Simulation summary

| compound | symmetry | functional | remark | result |
|---|---|---|---|---|
| Zn₃MnLa₂Ge₄ | P-4m2, tetragonal | r2SCAN | - | modulus of the manganese nuclear quadrupole coupling e²Qq/h 11.9 MHz; highest-frequency Mn NQR line 3.58 MHz |
| Au₂SiO₃ | P2₁/m, monoclinic | LDA | - | me* 1.05 m_e |
| Na3CoSc3O8 | R-3m | HSE06 | - | magnitude of the largest Co magnetic moment within atomic spheres 1.14 μ_B |
| BaPt2P4 | Immm | PET-OMat-S (machine-learned potential) | - | bulk elastic modulus 97 GPa |
| pyrochlore ytterbium digermanate | - | r2SCAN | - | B/G 1.73; P-wave velocity VP 6.81 km s⁻¹; shear wave velocity 3.89 km s⁻¹; Debye sound velocity vD 4.33 km s⁻¹; Debye temperature θD 583 K; minimum lattice thermal conductivity 1.7 W m⁻¹ K⁻¹ |
| AuCa₂N | R3m, rhombohedral | r2SCAN | - | computed band gap 0.90 eV |
| C₁₈H₁₆N₂O₂ | P-1, triclinic | r2SCAN+rVV10 | - | Bader volume averaged over C sites 10.7 Å³; Bader volume averaged over H sites 5.8 Å³; Bader volume averaged over O sites 15.8 Å³; Bader volume averaged over N sites 14.2 Å³ |
| V₃Si(110) on RbTmS₂(10-11) | - | r2SCAN+rVV10 | - | shortest interatomic distance across the interface 2.28 Å; dipole-induced potential shift at the interface 1.88 eV |
| Y4InC2Bi | P-6m2 | r2SCAN | - | N(EF) 0.25 per eV per atom |
| SnSrBa₃S₅ | Cm, monoclinic | LDA | doubtful: the cell and its end members may not have kept one structure | formation energy referenced to the I4/m phases of Sr₄SnS₅ and Ba₄SnS₅ 7.031 meV per atom |
| Mn₃Li₄O₈ | C2/m, monoclinic | derived from the RPA on the spins' coupling (on r2SCAN+U's orbitals) | too small to rank the orders | RPA energy of the ferromagnetic state relative to the most stable antiparallel order 2 meV per magnetic atom |
| TiCd₇Ag₁₆Si₈O₃₂ | P1, triclinic | r2SCAN | - | cell volume per atom 13.7 Å³/atom |